Simulation summary

With r²SCAN, we obtain for MgHf3Zn4 in Pmmm an average Bader volume per Mg atom of 6.1 Å³, an average Bader volume per Hf atom of 17.0 Å³ and an average Bader volume per Zn atom of 20.8 Å³.
With r²SCAN, we obtain for tetragonal Au2 Ca1 Mg1 Sn1 in I$\bar{4}$m2, #119 a wavenumber of the lowest-lying optical phonon at the Brillouin zone centre (negative if imaginary) of 48.72 cm^-1.